DFT results

At the QSGW with the vertex level, K2P in R-3m shows a vertex-corrected QSGW band gap of 1.21 eV and a minimum direct band gap from QSGW with vertex corrections of 1.35 eV.